Simulation summary

We ran HSE06 on a Mg_Al center in Al7ScN8 in Cm (Wyckoff position 2a (0.51, 0, 0.01)) (remark: further charges may be stable) and found that its zero-phonon line for electron capture in charge state 0 is 4.55 eV, its E_rel (e⁻ capture at q = 0) is 0.73 eV, its mean phonon energy of the q → q − 1 electron-capture transition with q = 0 is 73 meV, its Huang–Rhys factor (lower bound) for electron capture in the 0 charge state is 10.1, its classical nonradiative multiphonon (NMP) barrier for electron capture in charge state 0 is 4.99 eV and its emission peak energy for radiative electron capture in charge state 0 is 3.82 eV. When a Ni_Si center in 15R-silicon carbide (Wyckoff position 3a (0, 0, 0)) is calculated with r2SCAN with HSE06 band edges, the zero-phonon line for electron capture in charge state 0 is 1.51 eV, the E_rel (e⁻ capture at q = 0) is 0.27 eV, the mean phonon energy of the q → q − 1 electron-capture transition with q = 0 is 86 meV, the Huang–Rhys factor (lower bound) for electron capture in the 0 charge state is 3.1, the classical nonradiative multiphonon (NMP) barrier for electron capture in charge state 0 is 1.40 eV and the emission peak energy for radiative electron capture in charge state 0 is 1.23 eV. We ran r2SCAN+rVV10 with HSE06 band edges on a Co_Ba center in Ba2OSe in Pmn2_1 (Wyckoff position 2a (0, 0.07, 0)) (remark: further charges may be stable) and found that its no-phonon line energy for hole trapping by the defect in charge state -1 is 1.76 eV, its reorganization energy for hole capture by the q = -1 defect is 0.63 eV, its average phonon energy for hole capture in charge state -1 is 28 meV, its Huang–Rhys factor (lower bound) for hole capture in the -1 charge state is 22.5, its classical barrier ΔEb for non-radiative hole capture in the -1 charge state is 0.52 eV and its luminescence peak if a centre of charge -1 captures a hole radiatively is 1.14 eV. We ran r2SCAN with HSE06 band edges on a Zn_Al center in Al10ZnO16 in R3m (Wyckoff position 3a (0, 0, 0.62)) (remark: further charges may be stable) and found that its zero-phonon line for electron capture in charge state 0 is 5.11 eV, its E_rel (e⁻ capture at q = 0) is 1.36 eV, its mean phonon energy of the q → q − 1 electron-capture transition with q = 0 is 76 meV, its Huang–Rhys factor (lower bound) for electron capture in the 0 charge state is 17.9, its classical nonradiative multiphonon (NMP) barrier for electron capture in charge state 0 is 2.60 eV and its emission peak energy for radiative electron capture in charge state 0 is 3.76 eV.